DFT results

We ran r²SCAN on CrMn [Fd-3m] and found that its magnetic moment is 0.00 μB per formula unit.

We ran r2SCAN+U on Ni6FeO7 [C2, monoclinic] and found that its total magnetic moment is 0.00 μB/formula unit.

When Y2TcH6 [Fm-3m] is calculated with PBEsol, the total spin moment is 0.00 μB per formula unit.

We ran PBEsol+SOC on Cu4NpO5 [I4/m, tetragonal] (remark: another spin order may be lower) and found that its total magnetic moment is 0.74 μB per formula unit.

We ran HSE06 on FeNb5O14 [P-1, triclinic] (remark: the magnetic order is undecided) and found that its total magnetic moment per formula unit is 0.00 μB.

We ran r2SCANh on Zn5AlV5O17(CO4) [P1] and found that its net magnetic moment is 0.00 μB per formula unit.

When Sn2SiTe6 [Cm] is calculated with r2SCAN+rVV10, the magnetic moment per formula unit is 0.00 μB.

We ran rSCAN on Li2CuO2 [Immm] (remark: other calculations of this phase find no net moment) and found that its total spin moment per formula unit is 1.0 μB.